Calculated properties

According to r²SCAN, Ti7As [I4/mmm] has a unit cell volume of 266.6 Å³, a number of formula units Z of 2 and a volume per atom of 16.66 Å³.

At the WC level, In2AsBr3 [P4/mmm] shows a unit cell volume (6 atoms) of 178.0 Å³.

According to GGA-PBEsol, VTi2Hf2N5 [C2/m] has a volume of the conventional unit cell of 201.6 Å³ and a number of atoms in the cell of 20.

According to r²SCAN, A15 elemental iron has a unit-cell volume of 95.93 Å³, a number of atoms in the cell of 8 and a volume per atom of 11.99 Å³.

According to AM05, H4CoO2Cl2 [Immm] (remark: doubtful: the cell's symmetry or starting geometry may have kept it from a lower structure) has a unit cell volume of 227.0 Å³ and a number of atoms in the cell of 18.

According to MACE-MPA-0 (machine-learned potential), Ni2Cu [P2/m] has a unit-cell volume of 67.49 Å³ and a number of formula units Z of 2.

According to r²SCAN, Al2GeTe [I-42d] has a unit-cell volume (Z = 4) of 428.2 Å³ and a volume per atom of 26.76 Å³.

According to GGA-PBEsol, ZnLi2Si [P6_3/mmc] has a unit cell volume of 122.3 Å³ and a number of atoms in the cell of 8.